Simulation summary

With DFT-r2SCAN, we obtain for Nb2Te in C2/m, No. 12 a density of 7.81 g/cm³, an energy above competing phases of 123 meV/atom, a cohesive energy of 5.27 eV/atom and a states at Fermi level of 0.60 per eV per atom.
Calculations on Zn3CoTaN4 in Pm, No. 6 with DFT-r2SCAN yield a density of 6.31 g/cm³, an energy above competing phases of 68 meV/atom, a cohesive energy of 4.44 eV/atom and a states at Fermi level of 0.14 per eV per atom.
With r2SCAN+rVV10, we obtain for NiHf2GeTe5 in P-3m1, No. 164 a density of 7.54 g/cm³, an energy above competing phases of 74 meV/atom, a cohesive energy of 4.53 eV/atom and a states at Fermi level of 0.20 per eV per atom.
Calculations on a-Hf0.58Al0.42O1.608N0.121 with r2SCAN+rVV10 (remark: a learned potential made the glass) yield a density of 7.42 g/cm³.